compound; symmetry; functional; remark; result
Rb2S3; Cmc2_1; HSE06; -; "electronic permittivity 3.48; refractive index 1.86; birefringence 0.274; reflectance below the gap 0.091; electronic polarisability 15.9 Å³ per formula unit"
AgSr2Ge2; C2/m; r²SCAN; metallic, and in good metals electrons carry most of the heat; "bulk over shear modulus 1.49; longitudinal sound speed 3.88 km/s; transverse sound speed 2.31 km/s; mean sound speed 2.56 km/s; Debye temperature 254 K; minimum lattice thermal conductivity 0.53 W/(m K)"